DFT results

SnFe₃Mn₄O₁₂ (Im-3) by PBE+U → unit cell volume 427.6 Å³, number of atoms in the cell 40
Mg₄PdPt₂ (R-3m) by DFT-r2SCAN → unit cell volume (hexagonal axes, Z = 3) 366.8 Å³, volume per atom 17.47 Å³
anti-ReO3 copper nitride by r²SCAN+D3(BJ) → unit cell volume 53.86 Å³, number of atoms in the cell 4, volume per atom 13.46 Å³
Rb2AsOF5 (I4mm) by SevenNet-0 (machine-learned potential) → unit cell volume 334.9 Å³, number of atoms in the cell 18
SnSiC₂ (P-4m2) by DFT-PBE → unit cell volume 52.72 Å³, number of formula units Z 1
Ti₄Al₃Ru (Im-3m) by PET-OMat-S (machine-learned potential) → unit cell volume (16 atoms) 252.0 Å³
BaMg₅Sb₄ (P3m1) by HSEsol → unit cell volume (10 atoms) 306.5 Å³
ZrFe6Si5Ge (P-6m2) by DFT-PBEsol (remark: not the ground state) → unit cell volume 159.3 Å³, number of formula units Z 1, volume per atom 12.25 Å³
Hg₇S₅Te₂ (R3m) by Stillinger-Weber (force field) → unit cell volume (hexagonal axes) 1143 Å³, number of formula units Z 3
AlPN₂ (Cc) by DFT-r2SCAN → unit cell volume (16 atoms) 207.7 Å³, volume per atom 12.98 Å³
Ca₄AgBi (C2/c) by DFT-r2SCAN → unit cell volume (Z = 4) 812.2 Å³
Ca₂MnPt₄Ge₃ (P-4m2) by DFT-r2SCAN → unit cell volume 187.1 Å³, number of formula units Z 1
YInN₂ (P3m1) by DFT-PBEsol → unit cell volume 160.9 Å³, number of formula units Z 3
Hg₂GeSiAs₄ (I-42m) by BEEF-vdW → unit cell volume (16 atoms) 427.2 Å³
TaV₂ Laves phase (Fd-3m) by DFT-r2SCAN → unit cell volume (24 atoms) 357.8 Å³
Pt2TiO6 (P321) by r²SCAN+U → unit cell volume (Z = 3) 284.6 Å³